| formula | theory | remark | result |
|---|---|---|---|
| interface of SrSnO$_{3}$ with BaSn$_{0.25}$Hf$_{0.75}$O$_{3}$ (substrate: SrSnO$_{3}$(001)) | a dielectric-dependent hybrid with spin–orbit coupling | - | band offset VBM(SrSnO$_{3}$) − VBM(BaHf$_{0.75}$Sn$_{0.25}$O$_{3}$) -0.136 eV; calculated energy gap of SrSnO$_{3}$ 4.281 eV; calculated energy gap of BaSn0.25Hf0.75O3 6.333 eV |
| GaN/In0.25Al0.1875Ga0.5625N on GaN(0001) | HSE06 with spin–orbit coupling | this method failed a lab check: barrier for holes | band offset VBM(GaN) − VBM(In$_{0.25}$Al$_{0.1875}$Ga$_{0.5625}$N) -0.079 eV |
| interface of β-In0.5Al1.5O3 with β-AlGaO3 (substrate: β-In0.5Al1.5O3(001)) | a dielectric-dependent hybrid with spin–orbit coupling | this method failed a lab check: barrier for holes | band offset VBM(β-In0.5Al1.5O3) − VBM(β-AlGaO3) -0.145 eV |
| interface of Ga$_{0.6875}$Al$_{0.3125}$As with ZnS$_{0.3125}$Se$_{0.5}$Te$_{0.1875}$ (substrate: GaAs(110)) | HSE06 with spin–orbit coupling | - | band offset VBM(Al$_{0.3125}$Ga$_{0.6875}$As) − VBM(ZnS$_{0.3125}$Se$_{0.5}$Te$_{0.1875}$) 0.618 eV; calculated energy gap of Ga0.6875Al0.3125As 1.72 eV; calculated energy gap of ZnS$_{0.3125}$Se$_{0.5}$Te$_{0.1875}$ 2.10 eV |
| interface of BaTi0.5Sn0.5O3 with LaInO3 (substrate: BaTi0.5Sn0.5O3(001)) | a dielectric-dependent hybrid with spin–orbit coupling | - | band offset VBM(BaSn$_{0.5}$Ti$_{0.5}$O$_{3}$) − VBM(LaInO$_{3}$) -0.429 eV; calculated energy gap of BaTi0.5Sn0.5O3 4.799 eV; calculated energy gap of LaInO$_{3}$ 4.873 eV |
| interface of PbTi$_{0.5}$Zr$_{0.5}$O$_{3}$ with KSb$_{0.5}$Ta$_{0.5}$O$_{3}$ (substrate: YLuO$_{3}$(001)) | a dielectric-dependent hybrid with spin–orbit coupling | - | band offset VBM(PbZr$_{0.5}$Ti$_{0.5}$O$_{3}$) − VBM(KTa$_{0.5}$Sb$_{0.5}$O$_{3}$) 1.19 eV; calculated energy gap of PbTi0.5Zr0.5O3 3.16 eV; calculated energy gap of KSb0.5Ta0.5O3 4.40 eV |
| interface of PbZrO$_{3}$ with BaTi$_{0.75}$Sn$_{0.25}$O$_{3}$ (substrate: PbZrO$_{3}$(001)) | a dielectric-dependent hybrid with spin–orbit coupling | - | band offset VBM(PbZrO$_{3}$) − VBM(BaSn$_{0.25}$Ti$_{0.75}$O$_{3}$) 0.624 eV; calculated energy gap of PbZrO$_{3}$ 3.495 eV; calculated energy gap of BaTi0.75Sn0.25O3 3.322 eV |
| interface of β-AlGa0.75In0.25O3 with β-Ga1.25Al0.75O3 (substrate: β-AlGa0.75In0.25O3(010)) | a dielectric-dependent hybrid with spin–orbit coupling | this method failed a lab check: barrier for holes | band offset VBM(β-AlGa0.75In0.25O3) − VBM(β-Ga1.25Al0.75O3) -0.112 eV |